DFT results

- Y2FeAl8 [#123]: r2SCAN average vacancy-set energy 1.32 eV
- Er6InGa2 [#71]: r2SCAN average vacancy-set energy 1.76 eV
- FeCo4Al [#12]: r2SCAN average vacancy-set energy 1.64 eV
- K2SnBi [#57]: r2SCAN+rVV10 average vacancy-set energy 0.61 eV
- diiron silicide (Fe2Si) [#164]: r2SCAN average vacancy-set energy 1.08 eV